Calculated properties

Compound & Space group & Method & Result \\
\hline
Sc$_{29}$Ta$_{8}$Ag$_{38}$Al$_{5}$ & No. 121 & r²SCAN & cell volume 12170 Å³; number of formula units Z 8; volume per atom 19.01 Å³ \\
In$_{2}$AlBAs$_{4}$ & No. 38 & vdW-DF3-opt1 & cell volume 363.4 Å³; number of atoms in the cell 16; volume per atom 22.71 Å³ \\
PdSnI$_{4}$ & No. 15 & r2SCAN+rVV10 & cell volume 862.6 Å³; number of atoms in the cell 24 \\
TiAu$_{2}$Al & No. 194 & GGA-PBEsol & cell volume (Z = 2) 135.8 Å³; volume per atom 16.98 Å³ \\